{"formula": "Mg₂ZrRu₄Ge", "sg": "P4/mmm", "xc": "MACE-MPA-0 (machine-learned potential)", "unit-cell volume (8 atoms) [Å³]": 124.7}
{"formula": "SrMg₂P₂", "sg": "P3̄m1", "xc": "r2SCAN", "unit cell volume (5 atoms) [Å³]": 115.9, "volume per atom [Å³]": 23.18}
{"formula": "As₂AlB₃N₆", "sg": "P3m1", "xc": "r2SCAN+D3(BJ)", "unit cell volume (12 atoms) [Å³]": 128.2, "volume per atom [Å³]": 10.69}
{"formula": "Nb2ZrTaW4Si4", "sg": "Amm2", "xc": "MS-B86bl", "unit cell volume (Z = 2) [Å³]": 371.3, "volume per atom [Å³]": 15.47}
{"formula": "PbSn₇Te₈", "sg": "Fm3̄m", "xc": "r2SCAN+rVV10", "unit cell volume [Å³]": 2051, "number of atoms in the cell": 64}
{"formula": "RuCoNiAl₃", "sg": "P4mm", "xc": "MACE-MPA-0 (machine-learned potential)", "cell volume (Z = 1) [Å³]": 74.78}
{"formula": "La2Pt3Si", "sg": "Pmm2", "xc": "r2SCAN", "unit-cell volume (6 atoms) [Å³]": 134.5}
{"formula": "RbNaTeBr₆", "sg": "P312", "xc": "r2SCAN", "cell volume V [Å³]": 351.4, "number of formula units Z": 1}
{"formula": "Ba₂Al₂O₅", "sg": "I4̄2m", "xc": "r2SCAN+D3(BJ)", "unit cell volume [Å³]": 254.6, "number of formula units Z": 2, "volume per atom [Å³]": 14.15}
{"formula": "In3Al2As3P2", "sg": "R3m", "xc": "r2SCAN", "unit cell volume (hexagonal axes) [Å³]": 753.0, "number of formula units Z": 3}
{"formula": "Ag2SnSe2S", "sg": "Cmc21", "xc": "HSE06+D3", "unit cell volume (Z = 4) [Å³]": 610.3}
{"formula": "NiCuGa", "sg": "Amm2", "xc": "OFR2", "unit-cell volume [Å³]": 165.3, "number of atoms in the cell": 12, "volume per atom [Å³]": 13.78}